Calculated properties

* fluorite-type CoSi2 (space group Fm-3m): DFT-r2SCAN r2SCAN work of adhesion to Al(111) 1.88 J m⁻², interface energy γ_int with the (111) face of aluminum from r²SCAN 0.74 J m⁻², wetting ratio W_ad/2γ with Al(111) (r²SCAN) 1.00